First-principles data

At the PBEsol+DMFT level, an Y2CoAg(110) slab (P4/mmm) (7.1 Å film) shows a Sommerfeld coefficient γ of 8.836 mJ/(mol K²).